r2SCAN with HSE06 band edges run on 4H-carborundum, Re_C, site 2a: 0 0 0.19 (remark: further charges may be stable) finished: zero phonon line (hole capture at charge 0) = 1.94 eV, relaxation energy (hole capture at charge 0) = 0.38 eV, mean phonon energy (hole capture at charge 0) = 70 meV, classical barrier to nonradiative capture (hole capture at charge 0) = 1.61 eV, emission peak if radiative (hole capture at charge 0) = 1.56 eV, emission width at 300 K (hole capture at charge 0) = 0.41 eV
r2SCAN run on tetragonal Sc-Ti-Co-Al compound ScTiCo4Al2 [P4/mmm, No. 123] (remark: metallic, and in good metals electrons carry most of the heat) finished: bulk over shear modulus = 1.35, longitudinal sound speed = 6.85 km/s, transverse sound speed = 4.18 km/s, mean sound speed = 4.62 km/s, Debye temperature = 588 K, minimum lattice thermal conductivity = 1.5 W/(m K)